Computed values

[r2SCAN] V5MoMn4 [P4/mmm]: bulk resistivity times mean free path along the axis where the product is largest = 130 ×10⁻¹⁶ Ω m²